DFT results

| Compound | Space group | Theory | Bulk modulus B<sub>0</sub> [GPa] |
|---|---|---|---|
| Mg1 Sb2 Se4 | C2/m | r2SCAN+rVV10 | 20 |